Computed values

tetragonal Ga3Pd4Ba2Si (P-4m2) | r²SCAN | distance to the convex hull: 69 meV/atom | energy of cohesion: 4.04 eV atom⁻¹ | density of states at the Fermi level: 0.53 per eV per atom | unrenormalized Sommerfeld coefficient γ0: 12.6 mJ/(mol K²) | ρ: 7.42 g/cm³
GaAl2As3 (Immm) | PBEsol | lowest zone-centre optic mode frequency (negative when imaginary): 72.59 cm⁻¹ | isotropically averaged linear thermal expansion coefficient (TEC) at 300 K: 16.47 10⁻⁶/K | Grüneisen parameter at 300 K: 1.950 | Cp at 300 K: 148.74 J/(mol K) | 298.15 K entropy: 227.10 J/(mol K)
HgZnSe2 (I-42d) | r2SCAN+rVV10 | CV,m at 50 K: 43.2 J/(mol K) | CV,m at 100 K: 72.8 J/(mol K) | CV,m at 200 K: 91.2 J/(mol K) | CV,m at 298 K: 95.6 J/(mol K) | CV,m at 600 K: 98.8 J/(mol K) | CV,m at 1000 K: 99.6 J/(mol K)
V3Mn4Si (R-3m) | PBEsol+DMFT | electronic specific-heat coefficient γ: 27.976 mJ/(mol K²)
tetragonal Ca5Ge2Si (I4/mcm) | r²SCAN | distance to the convex hull: 33 meV/atom | energy of cohesion: 3.52 eV atom⁻¹ | density of states at the Fermi level: 0.21 per eV per atom | unrenormalized Sommerfeld coefficient γ0: 4.08 mJ/(mol K²) | ρ: 2.85 g/cm³
tetragonal Zn2HgMgSe4 (I-42m) | r2SCAN+rVV10 | mean atomic volume Vat (T = 300 K): 24.97 Å^3/atom | ρ(300 K): 5.58 g/cm³ | bulk modulus without zero-point or thermal effects: 59 GPa | bulk modulus at 0 K: 58 GPa | bulk modulus at 300 K: 58 GPa | heat capacity Cp at 300 K: 189.6 J/(mol K)
tetragonal Zn2PdRh (P4/mmm) | r²SCAN | distance to the convex hull: 0.0 meV/atom | energy of cohesion: 3.68 eV atom⁻¹ | density of states at the Fermi level: 0.21 per eV per atom | unrenormalized Sommerfeld coefficient γ0: 1.96 mJ/(mol K²) | ρ: 10.41 g/cm³
monoclinic Ga2AuPt (C2/m) | r²SCAN | distance to the convex hull: 27 meV/atom | energy of cohesion: 4.15 eV atom⁻¹ | density of states at the Fermi level: 0.34 per eV per atom | unrenormalized Sommerfeld coefficient γ0: 3.24 mJ/(mol K²) | ρ: 12.32 g/cm³ | ΔHf (incl. SOC): -0.449 eV atom⁻¹
orthorhombic CrInMnS4 (Imma) | r²SCAN | CV,m at 50 K: 32.2 J/(mol K) | CV,m at 100 K: 85.4 J/(mol K) | CV,m at 200 K: 140.0 J/(mol K) | CV,m at 298 K: 157.5 J/(mol K) | CV,m at 600 K: 170.1 J/(mol K) | CV,m at 1000 K: 172.9 J/(mol K)
tetragonal YBa5 (P4/mmm) | r²SCAN | distance to the convex hull: 114 meV/atom | energy of cohesion: 2.27 eV atom⁻¹ | density of states at the Fermi level: 0.96 per eV per atom | unrenormalized Sommerfeld coefficient γ0: 13.56 mJ/(mol K²) | ρ: 3.60 g/cm³
tetragonal Ir12Mn3Cr (P4/mmm) | r²SCAN | distance to the convex hull: 16 meV/atom | energy of cohesion: 6.40 eV atom⁻¹ | density of states at the Fermi level: 0.82 per eV per atom | unrenormalized Sommerfeld coefficient γ0: 30.9 mJ/(mol K²) | ρ: 18.87 g/cm³ | ΔHf (incl. SOC): -0.243 eV atom⁻¹
tetragonal GdRbTe4 (P4/nbm) | r2SCAN+rVV10 | CV,m at 50 K: 88.2 J/(mol K) | CV,m at 100 K: 127.8 J/(mol K) | CV,m at 200 K: 143.4 J/(mol K) | CV,m at 298 K: 147.0 J/(mol K) | CV,m at 600 K: 148.8 J/(mol K) | CV,m at 1000 K: 149.4 J/(mol K)
orthorhombic NbCr3Cu2S8 (P222_1) | r²SCAN | distance to the convex hull: 2 meV/atom | energy of cohesion: 4.40 eV atom⁻¹ | density of states at the Fermi level: 0.23 per eV per atom | unrenormalized Sommerfeld coefficient γ0: 7.4 mJ/(mol K²) | ρ: 4.28 g/cm³
tetragonal VTaSi2As2 (P4mm), +3.6% equibiaxial strain in (110), other strain components zero | PBEsol+DMFT | electronic specific-heat coefficient γ: 4.098 mJ/(mol K²)
Ba6PdAg (R-3) | r²SCAN | distance to the convex hull: 16 meV/atom | energy of cohesion: 2.63 eV atom⁻¹ | density of states at the Fermi level: 0.85 per eV per atom | unrenormalized Sommerfeld coefficient γ0: 16.00 mJ/(mol K²) | ρ: 4.01 g/cm³
tetragonal PdYBC (P4/nmm) | r²SCAN | distance to the convex hull: 52 meV/atom | energy of cohesion: 6.13 eV atom⁻¹ | density of states at the Fermi level: 0.19 per eV per atom | unrenormalized Sommerfeld coefficient γ0: 1.80 mJ/(mol K²) | ρ: 6.67 g/cm³